First-principles data

[rVV10] SrKTlO₂ (C2/m, #12): volume of the unit cell (Z = 4) = 425.6 Å³
[r2SCAN meta-GGA] Ta2SeS2 (P21/m): volume of the unit cell (Z = 2) = 189.2 Å³, volume per atom = 18.92 Å³